First-principles data

Within DFT (r2SCAN), Ba2Pd4Zn3In [P-4m2] is found to have a formation enthalpy of -0.57 eV per atom. Al₂PtMg₃Y₃ [#189] was studied in DFT (r2SCAN), where its real relative permittivity (n² − k²) at 633 nm equals -7.6 and its dielectric loss factor ε″ at 633 nm wavelength equals 19. C₁₂H₁₄N₄O₆Zn [#2] was studied in r2SCAN+rVV10, where its 3d-projected electron count per Zn site in the occupied bands equals 10, its centre of gravity of the occupied Zn 3d states with respect to the top of the valence band equals -3.92 eV, its 2p-projected electron count per C site in the occupied bands equals 2.6, its centre of gravity of the occupied C 2p states with respect to the top of the valence band equals -5.29 eV, its 2p-projected electron count per O site in the occupied bands equals 4.9 and its centre of gravity of the occupied O 2p states with respect to the top of the valence band equals -3.30 eV. Within BLYP, RhRuP [#216] is found to have a frequency of the lowest Γ-point optical mode (negative values denote imaginary frequencies) of 185.1 cm^-1. siderite (FeCO₃) [#167] was studied in r2SCAN+U, where its μ_spin(Fe) equals 3.50 Bohr magnetons. Measurements on it find an ordered moment of 5 μB (calcite type, for Fe, neutron diffraction). fluorite-type BaF₂ was studied in derived from diffusion Monte Carlo on cohesion (with LDA's fixed nodes) and from the RPA on formation and cohesion (on r2SCAN's orbitals), where its RPA underbinding in the cohesive energy equals 0.19 eV per atom. Within r2SCAN0, In2Al4AsPSb4 [Cm] is found to have a calculated E_g of 1.16 eV. ZnLiRbS₂ [#22] was studied in PBEsol+D3, where its calculated E_g equals 2.53 eV.